formula & symmetry & functional & absorption cross section per unit volume of a small sphere in water from 400 to 700 nm [μm²/μm³] & absorption cross section per unit volume of a small sphere in water from 700 to 1350 nm [μm²/μm³] \\
\hline
hexagonal Sc₂AuC & P6₃/mmc, no. 194 & r2SCAN meta-GGA & 12 & 7.4 \\
tetragonal Ti₄WIr₃ & P4/mmm, no. 123 & r2SCAN meta-GGA & 11 & 4.0 \\
orthorhombic Ca₂NiAu & Amm2, no. 38 & r2SCAN meta-GGA & 23 & 6.8 \\
orthorhombic LaMgGa & Pnma, no. 62 & r2SCAN meta-GGA & 16 & 4.8 \\